First-principles data

DyPSe3S (P-1), S self-interstitial | DD-RSH-CAM (remark: 4f levels left out) | transition level above valence band (+2/+1) 0.32 eV | transition level below conduction band (+2/+1) 2.23 eV | transition level above valence band (+1/0) 0.40 eV | transition level below conduction band (+1/0) 2.15 eV
BaY2Te4 (Pnma), Ba antisite on the Y site, site 4c at 0.06 0.25 0.39, in the growth that favours it most | r2SCAN+rVV10 with HSE06 band edges | formation energy with Fermi level in mid gap 0.71 eV
TiVN2 (P4/mmm), at 600 K | r²SCAN | frequency below which heat is carried (50%) 130 cm-1 | frequency below which heat is carried (90%) 245 cm-1
La2AuAs2O (C2/m) | r2SCAN shifted to the HSE06 gap + spin-orbit coupling | refractive index at 589 nm (nearly perpendicular to the bc plane) 3.51 | refractive index at 589 nm (along b) 4.00 | refractive index at 589 nm (at 10° from c) 4.20